DFT results

At the r2SCAN level, AuHf₄NiP₂ (space group Pm) shows a 5d-projected electron count per Hf site in the occupied bands of 3.1, a band center ε_5d − E_F of occupied Hf states of -2.63 eV, a 3d-projected electron count per Ni site in the occupied bands of 8.7, a band center ε_3d − E_F of occupied Ni states of -2.54 eV, a 5d-projected electron count per Au site in the occupied bands of 9.3 and a band center ε_5d − E_F of occupied Au states of -6.11 eV. At the r2SCAN level, ClHYb (space group P4/nmm) shows a 3p-projected electron count per Cl site in the occupied bands of 5.3 and a DOS-weighted average of E − E_VBM over occupied Cl 3p states of -6.50 eV. At the r2SCAN level, Sr2PdPtGa4 (space group Amm2) shows a 4d-projected electron count per Pd site in the occupied bands of 9.3, a band center ε_4d − E_F of occupied Pd states of -3.59 eV, a 5d-projected electron count per Pt site in the occupied bands of 9.0, a band center ε_5d − E_F of occupied Pt states of -3.68 eV, a 4s-projected electron count per Ga site in the occupied bands of 1.3 and a band center ε_4s − E_F of occupied Ga states of -6.25 eV. At the r2SCAN level, Ir₂Ti (space group C2/m) shows a 3d-projected electron count per Ti site in the occupied bands of 2.8, a band center ε_3d − E_F of occupied Ti states of -2.65 eV, a 5d-projected electron count per Ir site in the occupied bands of 7.9 and a band center ε_5d − E_F of occupied Ir states of -3.38 eV. At the r²SCAN+rVV10 level, C₁₉H₁₄Cl₂N₂O (space group P1̄) shows a 2p-projected electron count per N site in the occupied bands of 3.8, a DOS-weighted average of E − E_VBM over occupied N 2p states of -5.38 eV, a 3p-projected electron count per Cl site in the occupied bands of 5.1 and a DOS-weighted average of E − E_VBM over occupied Cl 3p states of -3.91 eV. At the r2SCAN level, CuNi₃ (space group P6̄m2) shows a 3d-projected electron count per Ni site in the occupied bands of 8.8, a band center ε_3d − E_F of occupied Ni states of -2.23 eV, a 3d-projected electron count per Cu site in the occupied bands of 9.8 and a band center ε_3d − E_F of occupied Cu states of -2.99 eV. At the r2SCAN level, Ga₂MgO₆Te (space group C2/c) shows a 4s-projected electron count per Ga site in the occupied bands of 0.5, a DOS-weighted average of E − E_VBM over occupied Ga 4s states of -6.10 eV, a 4p-projected electron count per Ga site in the occupied bands of 0.8, a DOS-weighted average of E − E_VBM over occupied Ga 4p states of -3.99 eV, a 5s-projected electron count per Te site in the occupied bands of 1.5 and a DOS-weighted average of E − E_VBM over occupied Te 5s states of -8.47 eV. According to r²SCAN+rVV10, AsBa₂MgSb (space group Cmc2₁) has a 4s-projected electron count per As site in the occupied bands of 1.8, a DOS-weighted average of E − E_VBM over occupied As 4s states of -9.20 eV, a 4p-projected electron count per As site in the occupied bands of 5.0 and a DOS-weighted average of E − E_VBM over occupied As 4p states of -1.17 eV. According to r²SCAN+rVV10, Au₂BaSnTe₄ (space group I222) has a 5p-projected electron count per Sn site in the occupied bands of 2.3, a 5s-projected electron count per Te site in the occupied bands of 1.8, a DOS-weighted average of E − E_VBM over occupied Te 5s states of -11.39 eV, a 5p-projected electron count per Te site in the occupied bands of 4.6 and a DOS-weighted average of E − E_VBM over occupied Te 5p states of -2.79 eV. At the r²SCAN+rVV10 level, AsAtS (space group P2₁/c) shows a 4s-projected electron count per As site in the occupied bands of 1.8, a DOS-weighted average of E − E_VBM over occupied As 4s states of -10.13 eV, a 4p-projected electron count per As site in the occupied bands of 2.8, a 3p-projected electron count per S site in the occupied bands of 4.4, a DOS-weighted average of E − E_VBM over occupied S 3p states of -2.79 eV and a 6p-projected electron count per At site in the occupied bands of 5.1. According to r²SCAN+rVV10, La₂RhTe (space group P2₁/m) has a 5s-projected electron count per Te site in the occupied bands of 1.6, a band center ε_5s − E_F of occupied Te states of -11.60 eV, a 5p-projected electron count per Te site in the occupied bands of 4.4 and a band center ε_5p − E_F of occupied Te states of -3.31 eV. According to r2SCAN, Li4Sn3O8 (space group R-3m) has a 5s-projected electron count per Sn site in the occupied bands of 0.7, a DOS-weighted average of E − E_VBM over occupied Sn 5s states of -5.84 eV, a 5p-projected electron count per Sn site in the occupied bands of 0.9, a DOS-weighted average of E − E_VBM over occupied Sn 5p states of -3.32 eV, a 2p-projected electron count per O site in the occupied bands of 5.1 and a DOS-weighted average of E − E_VBM over occupied O 2p states of -1.83 eV. At the r²SCAN+rVV10 level, CuGdRbTe₃ (space group Cmcm) shows a 4p-projected electron count per Rb site in the occupied bands of 6.0, a band center ε_4p − E_F of occupied Rb states of -10.93 eV, a 5d-projected electron count per Gd site in the occupied bands of 2.1, a 4f-projected electron count per Gd site in the occupied bands of 7.1, a band center ε_4f − E_F of occupied Gd states of -4.80 eV and a 3d-projected electron count per Cu site in the occupied bands of 9.7. At the r2SCAN level, Ba₃In₃Zn₈ (space group Immm) shows a 5p-projected electron count per Ba site in the occupied bands of 6.0, a band center ε_5p − E_F of occupied Ba states of -13.64 eV, a 3d-projected electron count per Zn site in the occupied bands of 10, a band center ε_3d − E_F of occupied Zn states of -7.39 eV, a 5s-projected electron count per In site in the occupied bands of 1.5 and a band center ε_5s − E_F of occupied In states of -5.28 eV. According to r²SCAN+rVV10, BiSe₂Y₄ (space group Cmcm) has a 4p-projected electron count per Se site in the occupied bands of 4.5 and a band center ε_4p − E_F of occupied Se states of -5.17 eV. At the r2SCAN level, V12CrGa3 (space group Pmmm) shows a 3d-projected electron count per V site in the occupied bands of 4.0, a band center ε_3d − E_F of occupied V states of -1.51 eV, a 3d-projected electron count per Cr site in the occupied bands of 5.1, a band center ε_3d − E_F of occupied Cr states of -1.86 eV, a 4s-projected electron count per Ga site in the occupied bands of 1.2 and a band center ε_4s − E_F of occupied Ga states of -7.31 eV. According to r2SCAN, Sr2CdPtO6 (space group P21/c) has a 4d-projected electron count per Cd site in the occupied bands of 9.9, a band center ε_4d − E_F of occupied Cd states of -7.02 eV, a 5d-projected electron count per Pt site in the occupied bands of 7.1, a band center ε_5d − E_F of occupied Pt states of -5.09 eV, a 2p-projected electron count per O site in the occupied bands of 5.1 and a band center ε_2p − E_F of occupied O states of -2.45 eV. According to r2SCAN, B₂CSc (space group Pbam) has a 3d-projected electron count per Sc site in the occupied bands of 1.7, a band center ε_3d − E_F of occupied Sc states of -3.49 eV, a 2p-projected electron count per B site in the occupied bands of 2.5, a band center ε_2p − E_F of occupied B states of -5.47 eV, a 2p-projected electron count per C site in the occupied bands of 3.4 and a band center ε_2p − E_F of occupied C states of -5.44 eV. According to r2SCAN, AcGeRuO6 (space group P-31c) has a 4p-projected electron count per Ge site in the occupied bands of 0.9, a DOS-weighted average of E − E_VBM over occupied Ge 4p states of -4.86 eV, a 4d-projected electron count per Ru site in the occupied bands of 5.5, a DOS-weighted average of E − E_VBM over occupied Ru 4d states of -3.99 eV, a 2p-projected electron count per O site in the occupied bands of 4.8 and a DOS-weighted average of E − E_VBM over occupied O 2p states of -2.92 eV. According to r2SCAN, FrZnH3 (space group P21/c) has a 3d-projected electron count per Zn site in the occupied bands of 10, a DOS-weighted average of E − E_VBM over occupied Zn 3d states of -5.02 eV, a 1s-projected electron count per H site in the occupied bands of 1.6 and a DOS-weighted average of E − E_VBM over occupied H 1s states of -1.52 eV. According to r2SCAN, Rh₅V₂W (space group Pbam) has a 3d-projected electron count per V site in the occupied bands of 3.8, a band center ε_3d − E_F of occupied V states of -2.15 eV, a 5d-projected electron count per W site in the occupied bands of 4.8, a band center ε_5d − E_F of occupied W states of -2.94 eV, a 4d-projected electron count per Rh site in the occupied bands of 8.2 and a band center ε_4d − E_F of occupied Rh states of -3.21 eV. At the r2SCAN level, Mg3Ga4Ge2 (space group P-62m) shows a 4p-projected electron count per Ge site in the occupied bands of 3.5 and a band center ε_4p − E_F of occupied Ge states of -3.37 eV. According to r2SCAN, Ca₂Ga₄Rh₃Zn (space group P4̄m2) has a 4p-projected electron count per Ga site in the occupied bands of 2.4 and a band center ε_4p − E_F of occupied Ga states of -2.98 eV. At the r²SCAN+U level, KLiMn2Si4O12 (space group C2/m) shows a 2p-projected electron count per O site in the occupied bands of 5.2 and a DOS-weighted average of E − E_VBM over occupied O 2p states of -4.30 eV.